DFT results

Calculations on HfZrN (P3m1) with r²SCAN yield a shear modulus μ of 83 GPa and a Young modulus of 213 GPa. With r2SCAN+rVV10, we obtain for Fm-3m Au(111) on P-3m1 Nd2O3(0001) (remark: this method failed a lab check: work of separation) an interface separation energy of 0.791 J/m2. With r²SCAN, we obtain for La2RuRh4B4 (Fmmm) a ⟨ε$_2$^inter⟩ (800–2500 nm) of 31. Calculations on TaSn2 (I4/mcm) with GGA-PBEsol yield an electronic DOS in a window of about ±0.4 eV centered on the Fermi energy of 0.561 states/eV per atom. Calculations on Mg$_2$Zn$_4$Ga$_5$ (Immm) with r²SCAN yield an orbital-resolved DOS at E$_F$ for Zn 3d (eV⁻¹ per Zn atom) of 0.010, an orbital-resolved DOS at E$_F$ for Ga 4s (eV⁻¹ per Ga atom) of 0.11 and an orbital-resolved DOS at E$_F$ for Ga 4p (eV⁻¹ per Ga atom) of 0.31. With r2SCAN+rVV10, we obtain for TlGdZnS$_3$ (Cmcm) a theoretical energy band gap of 2.6 eV. With r2SCAN+rVV10, we obtain for BiTaO$_4$(010)/HfS$_3$(001) an interface separation energy of 0.302 J/m2, a minimum interfacial distance of 3.35 Å and an interface dipole barrier of -0.219 eV. With r2SCAN+U, we obtain for Ca$_3$Fe$_5$Sn$_3$O$_{16}$ (Pm) an orbital-resolved DOS at E$_F$ for Ca 3d (eV⁻¹ per Ca atom) of 0.003, an orbital-resolved DOS at E$_F$ for Fe 3d (eV⁻¹ per Fe atom) of 0.27, an orbital-resolved DOS at E$_F$ for Sn 5s (eV⁻¹ per Sn atom) of 0.001, an orbital-resolved DOS at E$_F$ for Sn 5p (eV⁻¹ per Sn atom) of 0.001 and an orbital-resolved DOS at E$_F$ for O 2p (eV⁻¹ per O atom) of 0.011. Calculations on holes in CaMg$_2$SbAs (P3m1) with r2SCAN+SOC (remark: The undoped crystal's own electrons and holes change the coefficient by 10 μV/K or more up to 10¹⁸ per cm³ at 900 K, and the second set's often at heavier doping and lower temperature too. Those values hang on the gap, and on giving electrons and holes the same relaxation time. r2SCAN usually makes a gap too narrow. HSE06 gives these bands a gap of 1.36 eV) yield a max. power factor/τ (T = 300 K) of 4.7 ×10¹⁰ W/(m K² s), a max. power factor/τ (T = 600 K) of 14 ×10¹⁰ W/(m K² s) and a max. power factor/τ (T = 900 K) of 25 ×10¹⁰ W/(m K² s). With r2SCAN+rVV10, we obtain for Tl$_2$PuGeTe$_4$ (P2/m) an EFG tensor eigenvalue V$_{zz}$ for Ge of 2.10 ×10²¹ V/m², an EFG asymmetry parameter η at the Ge site of 0.62, a magnitude of the Ge quadrupole coupling constant of 9.93 MHz and a highest-frequency Ge NQR line of 1.60 MHz. Calculations on HfZrMoAu (F-43m) with GGA-PBEsol yield a bulk modulus B$_0$ of 168 GPa. Calculations on KSrYCl6 (P-31c) with r2SCAN+rVV10 yield a formation energy of -2.7 eV/atom. Calculations on Cu$_3$Mg(OH)$_6$Cl$_2$ (P-3m1) with r2SCAN+rVV10 yield a formation energy of -1.2 eV/atom. With MACE-MPA-0 (machine-learned potential), we obtain for L12 Pt$_3$Sn a softest optical mode frequency at q = 0 (negative if unstable) of 81.45 1/cm. With HSE, we obtain for K$_2$UAs$_2$O$_9$ (Pmmn) a theoretical energy band gap of 4.7 eV. With r²SCAN, we obtain for BaNi$_2$SbAs (I4mm) a R at λ = 450 nm of 29 %, a R at λ = 550 nm of 35 %, a R at λ = 633 nm of 41 % and a R at λ = 650 nm of 42 %. Calculations on K$_4$HfO$_4$ (P-1) with r²SCAN yield a hole effective mass at 9° from the normal to the ac plane of 10 mₑ, a valence-band hole effective mass at an angle of 21° to a of 12 mₑ and a hole mass 8° off [10−1] of 27 mₑ. With HSE, we obtain for ordered ZnSe$_{0.25}$S$_{0.75}$ (R3m) a theoretical energy band gap of 2.7 eV. With r²SCAN, we obtain for YCoBC (P4/nmm) a volume-normalized absorption cross section of a small nanosphere in water (400–700 nm) of 19 μm²/μm³ and a volume-normalized absorption cross section of a small nanosphere in water (700–1350 nm) of 6.5 μm²/μm³. With r²SCAN, we obtain for LaRu (P6$_3$/mmc) a theoretical energy band gap of 0.0 eV. With r²SCAN, we obtain for CrPd$_6$Sb (P4/mmm) a volume scaling exponent of the magnetic moment of 0.54 and a bulk modulus of 165 GPa. With r²SCAN, we obtain for V$_6$IrAu (Pm-3) a lattice constant a of 4.794 Å. With r2SCAN+SOC, we obtain for SrZnOTe (Cmc2$_1$) a spin-splitting energy ΔE (VB) of 9 meV, a spin-splitting coefficient α$_{VB}$ of 0.44 eV Å, a conduction-band spin splitting of 0.00 meV and a spin-splitting parameter α of the conduction band of 0.21 eV Å. Calculations on Cs$_2$RbSc$_9$Hf$_6$N$_{18}$ (P-31m) with r²SCAN yield a mass per unit volume of 7.29 g cm⁻³, a decomposition energy ΔE$_d$ (compound minus competing phases) of 21 meV/atom and a cohesive energy of 6.36 eV/atom. With PET-OMat-S (machine-learned potential), we obtain for AgCuZnSnSe4 (C2) (C2 order) a bulk modulus B$_0$ of 50 GPa. With r²SCAN, we obtain for ZrTiPd2Cu2In2 (P-4m2) a ħω_p of 3.48 eV, a root-mean-square Fermi velocity of 4.25 ×10⁵ m/s, a ρλ of 18.3 ×10⁻¹⁶ Ω m², an ω$_p$,min of 3.40 eV, a highest plasma frequency ω$_p$ in any direction of 3.52 eV and a resistivity–mean free path product along the best axis of 17.8 ×10⁻¹⁶ Ω m². With r2SCAN+U, we obtain for CeGdCl$_3$ (C2/m) a m$_h$* (∥ b) of 3.3 mₑ, a m$_h$* along a of 5.3 mₑ and an effective hole mass along the ab-plane normal of 34 mₑ. Calculations on NaLi$_3$NiTeO$_6$ (C2) with r2SCAN+U yield an absolute value of the spin moment μ$_S$ at the Ni site (SOC included) of 1.69 μ_B. With r²SCAN, we obtain for Sr$_2$(Cl$_2$)(SeO$_4$)$_2$ (C2/m) a formation energy of -1.5 eV/atom. Calculations on TlAg$_2$PdBr$_8$ (P2/m) with r2SCAN+rVV10 yield a local magnetic moment on Pd of 0.57 μ_B. Calculations on Ti$_3$PdZn$_2$ (P4mm) with r²SCAN yield an unscreened Drude plasma energy of 2.60 eV, a lowest of the three principal unscreened plasma energies of 0.96 eV, a ħω of the lowest plasmon of 14.26 eV, a solar absorptivity of the opaque material of 44 %, a fraction of daylight transmitted by a 10-nm-thick film of 19 % and a width of the hyperbolic region of 0.00 eV. With r²SCAN, we obtain for Ag$_7$PSe$_6$ (P2$_1$3) a rate of change of the band gap with pressure of -8.5 meV/GPa, a theoretical volumetric deformation potential of the energy gap of 0.36 eV, a theoretical rate of change of the minimum vertical gap with the natural logarithm of volume of 0.36 eV and a bulk modulus of 42.4 GPa.